Computed values

According to r²SCAN, tetragonal Y₂OS (P4/nmm) has an interband imaginary permittivity ε″ at 0.5 eV of 21, an interband imaginary permittivity ε″ at 0.75 eV of 46, an interband imaginary permittivity ε″ at 1 eV of 21, an interband imaginary permittivity ε″ at 1.25 eV of 20, an interband imaginary permittivity ε″ at 1.5 eV of 21 and an interband imaginary permittivity ε″ at 2 eV of 5.9. According to r²SCAN, orthorhombic GaSn₅ (Cmmm) has an interband imaginary permittivity ε″ at 3 eV of 7.8 and an interband imaginary permittivity ε″ at 5 eV of 1.3. At the r²SCAN level, tetragonal SrCu₂As₂ (I4/mmm) shows an interband imaginary permittivity ε″ at 0.5 eV of 8.8, an interband imaginary permittivity ε″ at 0.75 eV of 16, an interband imaginary permittivity ε″ at 1 eV of 23, an interband imaginary permittivity ε″ at 1.25 eV of 33, an interband imaginary permittivity ε″ at 1.5 eV of 18 and an interband imaginary permittivity ε″ at 2 eV of 7.9. According to r²SCAN, tetragonal Sr₂Pd₄Ga₃Sn (P4̄m2) has an interband imaginary permittivity ε″ at 3 eV of 5.3 and an interband imaginary permittivity ε″ at 5 eV of 5.7. At the r²SCAN level, orthorhombic Au₅Zn₄ (Immm) shows an interband imaginary permittivity ε″ at 0.5 eV of 76, an interband imaginary permittivity ε″ at 0.75 eV of 62, an interband imaginary permittivity ε″ at 1 eV of 32, an interband imaginary permittivity ε″ at 1.25 eV of 18, an interband imaginary permittivity ε″ at 1.5 eV of 14 and an interband imaginary permittivity ε″ at 2 eV of 8.6. At the r²SCAN level, orthorhombic YAu₄Si₂ (Cmmm) shows an interband imaginary permittivity ε″ at 3 eV of 13 and an interband imaginary permittivity ε″ at 5 eV of 5.9. According to r²SCAN, tetragonal Pd₇ZnSb₂ (I4/mmm) has an interband imaginary permittivity ε″ at 0.5 eV of 59, an interband imaginary permittivity ε″ at 0.75 eV of 31, an interband imaginary permittivity ε″ at 1 eV of 22, an interband imaginary permittivity ε″ at 1.25 eV of 25, an interband imaginary permittivity ε″ at 1.5 eV of 28 and an interband imaginary permittivity ε″ at 2 eV of 18. According to r²SCAN, Pd6AgAu2 (C2/m) has an interband imaginary permittivity ε″ at 0.5 eV of 106, an interband imaginary permittivity ε″ at 0.75 eV of 52, an interband imaginary permittivity ε″ at 1 eV of 37, an interband imaginary permittivity ε″ at 1.25 eV of 29, an interband imaginary permittivity ε″ at 1.5 eV of 23 and an interband imaginary permittivity ε″ at 2 eV of 17. According to r²SCAN, Ag4Zn2Al3 (C2/m) has an interband imaginary permittivity ε″ at 0.5 eV of 83, an interband imaginary permittivity ε″ at 0.75 eV of 62, an interband imaginary permittivity ε″ at 1 eV of 44, an interband imaginary permittivity ε″ at 1.25 eV of 37, an interband imaginary permittivity ε″ at 1.5 eV of 33 and an interband imaginary permittivity ε″ at 2 eV of 27. At the r²SCAN level, Ti4CuZnC2 (P-6m2) shows an interband imaginary permittivity ε″ at 3 eV of 16 and an interband imaginary permittivity ε″ at 5 eV of 8.3. According to r²SCAN, monoclinic NiCuSb₄ (P2₁/c) has an interband imaginary permittivity ε″ at 3 eV of 17 and an interband imaginary permittivity ε″ at 5 eV of 5.3. At the r²SCAN level, cubic ScMg₃ (Pm3̄m) shows an interband imaginary permittivity ε″ at 3 eV of 14 and an interband imaginary permittivity ε″ at 5 eV of 4.8. According to r²SCAN, La2Ag3Zn4Ga (P-4m2) has an interband imaginary permittivity ε″ at 0.5 eV of 134, an interband imaginary permittivity ε″ at 0.75 eV of 59, an interband imaginary permittivity ε″ at 1 eV of 36, an interband imaginary permittivity ε″ at 1.25 eV of 29, an interband imaginary permittivity ε″ at 1.5 eV of 19 and an interband imaginary permittivity ε″ at 2 eV of 13. According to r²SCAN, tetragonal Er₄Co₃Ga₁₆ (P4/mmm) has an interband imaginary permittivity ε″ at 0.5 eV of 34, an interband imaginary permittivity ε″ at 0.75 eV of 31, an interband imaginary permittivity ε″ at 1 eV of 40, an interband imaginary permittivity ε″ at 1.25 eV of 38, an interband imaginary permittivity ε″ at 1.5 eV of 37 and an interband imaginary permittivity ε″ at 2 eV of 30. At the r²SCAN level, monoclinic MgPt₃B (C2) shows an interband imaginary permittivity ε″ at 0.5 eV of 78, an interband imaginary permittivity ε″ at 0.75 eV of 53, an interband imaginary permittivity ε″ at 1 eV of 36, an interband imaginary permittivity ε″ at 1.25 eV of 32, an interband imaginary permittivity ε″ at 1.5 eV of 25 and an interband imaginary permittivity ε″ at 2 eV of 22. At the r²SCAN level, cubic Ti₂CrNi (Fm3̄m) shows an interband imaginary permittivity ε″ at 0.5 eV of 105, an interband imaginary permittivity ε″ at 0.75 eV of 85, an interband imaginary permittivity ε″ at 1 eV of 60, an interband imaginary permittivity ε″ at 1.25 eV of 40, an interband imaginary permittivity ε″ at 1.5 eV of 37 and an interband imaginary permittivity ε″ at 2 eV of 22. At the r2SCAN+rVV10 level, monoclinic Sn₆AsTe₃Se₂ (C2/m) shows an interband imaginary permittivity ε″ at 3 eV of 17 and an interband imaginary permittivity ε″ at 5 eV of 3.2. At the r²SCAN level, orthorhombic Y₅SbS₄ (Immm) shows an interband imaginary permittivity ε″ at 3 eV of 3.6 and an interband imaginary permittivity ε″ at 5 eV of 5.1. According to r²SCAN, orthorhombic Nb₃Ni₃Rh₂ (Pmmm) has an interband imaginary permittivity ε″ at 3 eV of 21 and an interband imaginary permittivity ε″ at 5 eV of 11. According to r²SCAN, monoclinic Rh₃PdB₂ (C2/m) has an interband imaginary permittivity ε″ at 0.5 eV of 97, an interband imaginary permittivity ε″ at 0.75 eV of 51, an interband imaginary permittivity ε″ at 1 eV of 44, an interband imaginary permittivity ε″ at 1.25 eV of 37, an interband imaginary permittivity ε″ at 1.5 eV of 29 and an interband imaginary permittivity ε″ at 2 eV of 18. According to r²SCAN, orthorhombic SrAg₂AlSi (Imm2) has an interband imaginary permittivity ε″ at 0.5 eV of 19, an interband imaginary permittivity ε″ at 0.75 eV of 11, an interband imaginary permittivity ε″ at 1 eV of 11, an interband imaginary permittivity ε″ at 1.25 eV of 9.2, an interband imaginary permittivity ε″ at 1.5 eV of 12 and an interband imaginary permittivity ε″ at 2 eV of 14. According to r²SCAN, tetragonal PdAu₂Bi (P4/mmm) has an interband imaginary permittivity ε″ at 3 eV of 16 and an interband imaginary permittivity ε″ at 5 eV of 6.1. According to r²SCAN, tetragonal Sr₂Pt₃Ga₄Sn (P4̄m2) has an interband imaginary permittivity ε″ at 0.5 eV of 69, an interband imaginary permittivity ε″ at 0.75 eV of 38, an interband imaginary permittivity ε″ at 1 eV of 27, an interband imaginary permittivity ε″ at 1.25 eV of 29, an interband imaginary permittivity ε″ at 1.5 eV of 19 and an interband imaginary permittivity ε″ at 2 eV of 20. At the r²SCAN level, Ca2Zn4InGe3 (P-4m2) shows an interband imaginary permittivity ε″ at 3 eV of 23 and an interband imaginary permittivity ε″ at 5 eV of 6.1.